Computed values

Crystal  System  Method  Remark  ΔEm for three-dimensional migration [eV]
3C-silicon carbide  Nᵢ diffusion, q = +1, unpaired electrons: 2  CCSD(T) embedded in RPA+  If the spin changes on the way, to 0 unpaired electrons, the barrier in r2SCAN could be as low as 1.42 eV; If the spin changes on the way, to 0 unpaired electrons, the barrier in HSE06 could be as low as 1.19 eV; The region's orbitals weren't clearly set apart from the rest in both structures, so the two regions may not be alike; this method missed its lab check  2.70